DFT results

indium gallium aluminum phosphide In2GaAl3P6 in No. 115; PET-OMAD-S+D3(BJ) (machine-learned potential); cell volume (12 atoms) 256.2 Å³
β-V2O5; CHGNet 0.3.0+D3(BJ) (machine-learned potential); cell volume (14 atoms) 157.4 Å³
MgHgSeTe in No. 156; DFT-PBEsol; cell volume 123.5 Å³; number of formula units Z 1; volume per atom 30.88 Å³
Gd2S3-type Sc2O3 in Pnma; DFT-PBEsol; cell volume (Z = 4) 202.7 Å³
intermetallic Y2Cu2Sn in No. 10; DFT-PBEsol; cell volume 102.6 Å³; number of atoms in the cell 5; volume per atom 20.53 Å³
WMnAl in I4mm; MACE-MPA-0 (machine-learned potential); cell volume 81.63 Å³; number of atoms in the cell 6; volume per atom 13.61 Å³
silver gallium telluride Ag3GaTe4 in No. 121; DFT-r2SCAN; cell volume (16 atoms) 493.0 Å³; volume per atom 30.81 Å³
Hg2OF2 in Cmcm; DFT-r2SCAN; cell volume 288.8 Å³; number of atoms in the cell 20
lithium nickel rhodium boride Li7Ni2Rh5B4 in No. 65; DFT-r2SCAN; cell volume (Z = 2) 421.9 Å³
calcium palladium silver silicide CaPdAgSi2 in No. 119; PET-OMAD-S (machine-learned potential); cell volume 176.7 Å³; number of atoms in the cell 10
sodium lithium nickel oxide NaLiNi2O4 in No. 2; DFT-r2SCAN; cell volume 73.22 Å³; number of formula units Z 1
yttrium rhodium silicide Y4Rh4Si7 in No. 63; DFT-r2SCAN; cell volume 1060 Å³; number of atoms in the cell 60; volume per atom 17.67 Å³
intermetallic W5Ru3 in No. 115; DFT-HSE06; cell volume 120.0 Å³; number of atoms in the cell 8
Hg4PbTe5 in R-3m; PET-OMat-S (machine-learned potential); cell volume (hexagonal axes) 909.3 Å³; number of formula units Z 3
BaSrHfSnO6 in F-43m; DFT-PBE; cell volume (40 atoms) 575.8 Å³
intermetallic Os6RhIr in No. 187; DFT-r2SCAN; cell volume 111.8 Å³; number of formula units Z 1